First-principles data

Y3Zn2Ga in P4/mmm was studied in SevenNet-0 (machine-learned potential), where its unit-cell volume equals 138.1 Å³, its number of formula units Z equals 1 and its volume per atom equals 23.02 Å³.